DFT results

| formula | symmetry | method | result |
|---|---|---|---|
| MgIrGa5 | P4/mmm | DFT (r2SCAN) | 5d orbital population per Ir atom (occupied states) 8.1; centre of gravity of the occupied Ir 5d states with respect to the Fermi energy -3.49 eV; 4s orbital population per Ga atom (occupied states) 1.1; centre of gravity of the occupied Ga 4s states with respect to the Fermi energy -6.79 eV; 4p orbital population per Ga atom (occupied states) 2.2; centre of gravity of the occupied Ga 4p states with respect to the Fermi energy -4.26 eV |
| C4H20I8N2O4Sb2 | P21/c | r²SCAN+rVV10 | 2p orbital population per N atom (occupied states) 3.4; centre of gravity of the occupied N 2p states with respect to the top of the valence band -8.38 eV; 1s orbital population per H atom (occupied states) 0.5; centre of gravity of the occupied H 1s states with respect to the top of the valence band -7.37 eV; 5s orbital population per Sb atom (occupied states) 2.0; centre of gravity of the occupied Sb 5s states with respect to the top of the valence band -8.43 eV |
| SrLaAgTe2Se | Cmcm | r²SCAN+rVV10 | 4d orbital population per Ag atom (occupied states) 9.8; centre of gravity of the occupied Ag 4d states with respect to the top of the valence band -4.11 eV; 5d orbital population per La atom (occupied states) 1.9; 4f orbital population per La atom (occupied states) 0.2; centre of gravity of the occupied La 4f states with respect to the top of the valence band -1.21 eV; 5s orbital population per Te atom (occupied states) 1.8 |
| KHgCdCl5 | C2/c | r²SCAN+rVV10 | 3p orbital population per K atom (occupied states) 6.0; centre of gravity of the occupied K 3p states with respect to the top of the valence band -11.44 eV; 5d orbital population per Hg atom (occupied states) 10; centre of gravity of the occupied Hg 5d states with respect to the top of the valence band -5.15 eV; 4d orbital population per Cd atom (occupied states) 10; centre of gravity of the occupied Cd 4d states with respect to the top of the valence band -6.57 eV |
| Sc3Au2Ga4 | C2/m | DFT (r2SCAN) | 3d orbital population per Sc atom (occupied states) 1.8; centre of gravity of the occupied Sc 3d states with respect to the Fermi energy -2.30 eV; 5d orbital population per Au atom (occupied states) 9.5; centre of gravity of the occupied Au 5d states with respect to the Fermi energy -5.53 eV; 4s orbital population per Ga atom (occupied states) 1.1; centre of gravity of the occupied Ga 4s states with respect to the Fermi energy -7.25 eV |
| KLi3U2Se6 | C2/m | r²SCAN+rVV10 | 3p orbital population per K atom (occupied states) 6.0; centre of gravity of the occupied K 3p states with respect to the Fermi energy -13.72 eV; 6d orbital population per U atom (occupied states) 2.4; 5f orbital population per U atom (occupied states) 2.9; centre of gravity of the occupied U 5f states with respect to the Fermi energy -1.08 eV; 4p orbital population per Se atom (occupied states) 4.7 |
| rhombohedral K2Sn2O3 | - | DFT (r2SCAN) | 2p orbital population per O atom (occupied states) 5.1; centre of gravity of the occupied O 2p states with respect to the top of the valence band -3.54 eV |
| CoCrSe4 | P2/m | r²SCAN+rVV10 | 3d orbital population per Co atom (occupied states) 7.7; centre of gravity of the occupied Co 3d states with respect to the Fermi energy -1.75 eV; 3d orbital population per Cr atom (occupied states) 4.9; centre of gravity of the occupied Cr 3d states with respect to the Fermi energy -2.07 eV; 4p orbital population per Se atom (occupied states) 4.3; centre of gravity of the occupied Se 4p states with respect to the Fermi energy -3.09 eV |
| PdAg2Zn5 | I4/mmm | DFT (r2SCAN) | 4d orbital population per Pd atom (occupied states) 9.6; centre of gravity of the occupied Pd 4d states with respect to the Fermi energy -3.57 eV; 4d orbital population per Ag atom (occupied states) 9.9; centre of gravity of the occupied Ag 4d states with respect to the Fermi energy -5.44 eV; 3d orbital population per Zn atom (occupied states) 10; centre of gravity of the occupied Zn 3d states with respect to the Fermi energy -7.83 eV |
| C3H4N6O2 | P2_1/c | r²SCAN+rVV10 | 2p orbital population per N atom (occupied states) 2.9; centre of gravity of the occupied N 2p states with respect to the top of the valence band -4.75 eV |
| Zr2FeAs | P2_1/m | DFT (r2SCAN) | 4p orbital population per As atom (occupied states) 3.8; centre of gravity of the occupied As 4p states with respect to the Fermi energy -4.14 eV |
| ScZrAs | P4/nmm | DFT (r2SCAN) | 4p orbital population per As atom (occupied states) 4.0; centre of gravity of the occupied As 4p states with respect to the Fermi energy -3.80 eV |
| GaRhS3 | Pnma | DFT (r2SCAN) | 4s orbital population per Ga atom (occupied states) 1.0; centre of gravity of the occupied Ga 4s states with respect to the top of the valence band -7.55 eV; 4p orbital population per Ga atom (occupied states) 1.6; 4d orbital population per Rh atom (occupied states) 7.8; centre of gravity of the occupied Rh 4d states with respect to the top of the valence band -2.31 eV; 3p orbital population per S atom (occupied states) 4.5 |
| DyV6Sn6 | P6/mmm | DFT (r2SCAN) | 5d orbital population per Dy atom (occupied states) 2.5; centre of gravity of the occupied Dy 5d states with respect to the Fermi energy -2.32 eV; 3d orbital population per V atom (occupied states) 4.0; centre of gravity of the occupied V 3d states with respect to the Fermi energy -1.40 eV; 5s orbital population per Sn atom (occupied states) 1.4; centre of gravity of the occupied Sn 5s states with respect to the Fermi energy -7.66 eV |
| TiCrIrAl | F-43m | DFT (r2SCAN) | 3d orbital population per Ti atom (occupied states) 2.9; centre of gravity of the occupied Ti 3d states with respect to the Fermi energy -2.71 eV; 3d orbital population per Cr atom (occupied states) 5.2; centre of gravity of the occupied Cr 3d states with respect to the Fermi energy -2.31 eV; 5d orbital population per Ir atom (occupied states) 8.0; centre of gravity of the occupied Ir 5d states with respect to the Fermi energy -3.94 eV |
| C8H14N4OS | P-1 | r²SCAN+rVV10 | 2p orbital population per C atom (occupied states) 2.8; centre of gravity of the occupied C 2p states with respect to the top of the valence band -4.58 eV; 1s orbital population per H atom (occupied states) 0.7; centre of gravity of the occupied H 1s states with respect to the top of the valence band -4.87 eV; 2p orbital population per O atom (occupied states) 4.6; centre of gravity of the occupied O 2p states with respect to the top of the valence band -3.31 eV |